Computed values

| Formula | Theory | Volume of the conventional unit cell (2 atoms) [Å³] |
|---|---|---|
| CsCl-type lithium iodide | PBEsol | 55.31 |